compound; space group; theory; result
AuAl; P4/nmm; PBEsol; "conventional cell volume 66.01 Å³; number of formula units Z 2; volume per atom 16.50 Å³"
IrAsSe; Pca21; r2SCAN; "unit cell volume 213.2 Å³; number of formula units Z 4"
Al4SnSb2Se; I-42m; r2SCAN; "unit cell volume 451.3 Å³; number of atoms in the cell 16"
ZnIn3SnP5; C222; r2SCAN; "unit cell volume (40 atoms) 978.8 Å³; volume per atom 24.47 Å³"
SrSn2Te3; P-3m1; r²SCAN+rVV10; volume of the unit cell (6 atoms) 203.0 Å³
PuIn2; Fd-3m; LDA; "unit cell volume 565.4 Å³; number of atoms in the cell 24"
VSb2; I4/mcm; PBEsol; "unit cell volume 234.0 Å³; number of atoms in the cell 12"
zinc blende aluminum phosphide; -; PBE; "volume of the unit cell (Z = 4) 167.0 Å³; volume per atom 20.88 Å³"